First-principles data

Within r²SCAN+rVV10, (NO)(PF$_6$) (space group P$\bar{1}$, No. 2) is found to have a shear modulus of 11 GPa and a Young's modulus of 28 GPa.
Ba4Ti3O10 (space group I4/mmm) was studied in HSE06 hybrid DFT, where its calculated least direct gap equals 3.34 eV and its calculated band gap with spin-orbit coupling equals 3.23 eV.
Within DFT (PBEsol), Co2AuCuSn4 (space group P-3m1) is found to have a calculated band gap of 0.00 eV.
Y3Au2Al7 (space group R-3m) was studied in r2SCAN meta-GGA, where its formation energy equals -0.65 eV/atom.